First-principles data

Task: estimate the MACE-MPA-0 (machine-learned potential) result for PbSO3 in P21/m.
Answer: conventional cell volume 157.5 Å³, number of formula units Z 2 and volume per atom 15.75 Å³

Q: What does DFT (PBEsol) give for Sr2HfZrO6 in Fm-3m, no. 225?
A: The volume of the conventional unit cell is 555.2 Å³ and the number of formula units Z is 4.

Task: estimate the DFT (PBE) result for CsAuLiCl3 in Ama2, no. 40.
Answer: unit-cell volume 753.9 Å³, number of formula units Z 4 and volume per atom 31.41 Å³

Q: What does r2SCAN+rVV10 give for Sr2Cu2PdO4Cl2 in I4/mmm?
A: The cell volume is 366.1 Å³, the number of formula units Z is 2 and the volume per atom is 16.64 Å³.

Q: What does DFT (PBEsol) give for TiWO5 in Amm2, no. 38?
A: The unit cell volume (14 atoms) is 181.1 Å³ and the volume per atom is 12.94 Å³.

Q: What does vdW-DF-cx give for CsCdCO3H in P-6m2, no. 187?
A: The conventional cell volume (Z = 1) is 108.3 Å³ and the volume per atom is 15.47 Å³.

Q: What does r2SCAN+rVV10 give for Ge2SSe2Te in P3m1?
A: The conventional cell volume (6 atoms) is 139.6 Å³.

Q: What does GFN1-xTB (tight binding) give for WMo3Se8 in Pmm2, no. 25 (remark: doubtful: it relaxed to a cell whose proportions differ from the given one's by over 8%)?
A: The volume of the conventional unit cell (12 atoms) is 236.9 Å³.